Calculated properties

With PBEsol, we obtain for RuCo<sub>2</sub>GeSi<sub>2</sub> (space group Amm2, No. 38) a volume of 11.7 Å³/atom.
Calculations on HgNb<sub>2</sub>O<sub>6</sub> (space group C2/m, No. 12) with r2SCAN yield a hole mass (at 4° from [101]) of 0.67 m_e, a hole mass (at 19° from [10−1]) of 0.94 m_e and a hole mass (along b) of 3.0 m_e.
Calculations on La<sub>2</sub>MnIr<sub>4</sub>Ge<sub>3</sub> (space group P-4m2, No. 115) with r2SCAN yield a field gradient's asymmetry (La) of 0.98, a quadrupole coupling size (La) of 15.9 MHz, a highest NQR line (La) of 3.05 MHz, a field gradient Vzz (Mn) of 1.89 ×10²¹ V/m² and a field gradient's asymmetry (Mn) of 0.00.
Calculations on CsHgBiBr<sub>3</sub>Cl<sub>3</sub> (space group P1, No. 1) with r2SCAN+D4 yield a mean electronic relative permittivity of 3.104 and a long-wavelength refractive index (mean over directions) of 1.762.
Calculations on Y<sub>2</sub>P<sub>4</sub>O<sub>13</sub> (space group C222<sub>1</sub>, No. 20) with r2SCAN yield an elastic constant (C11) of 154 GPa, an elastic constant (C12) of 21.9 GPa, an elastic constant (C13) of 30.1 GPa, an elastic constant (C22) of 136 GPa, an elastic constant (C23) of 66.7 GPa and an elastic constant (C33) of 162 GPa.
Calculations on amorphous Hf66Al19Ti15 oxide with r2SCAN with HSE06's shift (remark: a learned potential made the glass) yield a computed Tauc gap of 4.345 eV and a refractive index at 633 nm of 2.078.
With perturbation theory (r2SCAN), we obtain for AgCuAl<sub>2</sub>Te<sub>4</sub> (space group I-42m, No. 121) (temperature: 600, bands: hse06, carriers: electrons, doping: 19) an electronic permittivity, as AMSET was given it of 8.2.
Calculations on PtAu2Ag4 (space group Cmmm) with EAM (force field) (remark: without LO-TO splitting) yield a highest zone-center phonon frequency of 178 cm-1.
With r2SCAN, we obtain for AlF3 (space group Fd-3m) a shear modulus of 62 GPa and a Young's modulus of 149 GPa.
Calculations on ordered V<sub>3</sub>Ga<sub>0.75</sub>Al<sub>0.25</sub> (space group Pmmm, No. 47) with r2SCAN yield a formation energy of -0.23 eV/atom.
With HSE06, we obtain for the (11-20) facet of La<sub>6</sub>WO<sub>12</sub> (space group R-3, No. 148) (La-terminated, with O beneath, from the bulk band edges) a surface electron affinity of -0.08 eV.
With PET-MAD-S 1.6 (machine-learned potential), we obtain for Nb<sub>3</sub>Al<sub>2</sub> (space group P4/mbm, No. 127) an elastic constant C44 of 120.9 GPa, a Poisson's ratio (Hill average) of 0.240, a longitudinal speed of sound in a polycrystal of 6.448 km/s, a transverse speed of sound in a polycrystal of 3.773 km/s and an elastic Debye temperature of 483.5 K.
With optB88-vdW, we obtain for SrPtI<sub>6</sub> (space group R-3m, No. 166) (remark: doubtful: it includes the strain energy of another functional's geometry) a formation energy of -1.03 eV/atom.
Calculations on Cu5Sn2 (space group R-3m) with r2SCAN yield a net magnetic moment of 0.00 μB/atom.
With r2SCAN+rVV10, we obtain for Pd(001) on top of bixbyite-structured Y<sub>2</sub>O<sub>3</sub>(110) a spacing of 2.19 Å.
Calculations on the (110) facet of Fe<sub>5</sub>Ga<sub>3</sub>Ge<sub>2</sub> (space group Cmcm, No. 63) with r2SCAN yield a work function of 4.60 eV.